[N12] Ru5Ir in Cmmm: cell volume V = 162.7 Å³, number of atoms in the cell = 12, volume per atom = 13.56 Å³
[r2SCAN meta-GGA] Yb2Hg in Pnma: cell volume (12 atoms) = 338.2 Å³, volume per atom = 28.18 Å³
[r²SCAN+rVV10] Na2U2HfSe6 in C2/m: unit cell volume (Z = 2) = 595.1 Å³, volume per atom = 27.05 Å³
[PET-OMAD-S (machine-learned potential)] InSbS4 in C2/m: cell volume = 274.2 Å³, number of atoms in the cell = 12
[MACE-MPA-0+D3(BJ) (machine-learned potential)] TiSnO4 in Cmmm: cell volume V (Z = 2) = 137.2 Å³
[DFT (PBE)] Nb2CoB2 in P4/mnc: cell volume V = 228.2 Å³, number of atoms in the cell = 20, volume per atom = 11.41 Å³
[r2SCAN meta-GGA] Lu6Mn23 in Fm-3m: volume of the unit cell (Z = 4) = 1971 Å³
[GFN1-xTB (tight binding)] Ga7N5P2 in I-4m2: cell volume V (28 atoms) = 436.2 Å³, volume per atom = 15.58 Å³